Calculated properties

According to r²SCAN+rVV10, orthorhombic InGa2AlO6 (010) (Pna2_1) has an E_vac − E_VBM (semilocal DFT) of 8.36 eV and a CBM depth below vacuum (semi-local functional) of 5.25 eV.
At the r²SCAN+rVV10 level, orthorhombic Ca5Al2Sb6 (010) (Pbam) shows an E_vac − E_VBM (semilocal DFT) of 3.02 eV and a CBM depth below vacuum (semi-local functional) of 2.68 eV.